{"formula": "Sc2InO", "sg": "R-3m", "xc": "r²SCAN", "mass per unit volume [g/cm^3]": 5.467, "mean distance to the closest neighbouring atom [Å]": 2.442, "cell length a [Å]": 3.276, "lattice constant c [Å]": 21.64, "mean distance d_avg of the 6 nearest atoms from the O site [Å]": 2.232}